Compound & Space group & Theory & Unit cell volume (64 atoms) [Å³] \\
\hline
Sn16Be8Mg7GeP32 & No. 81 & r2SCANh & 1423 \\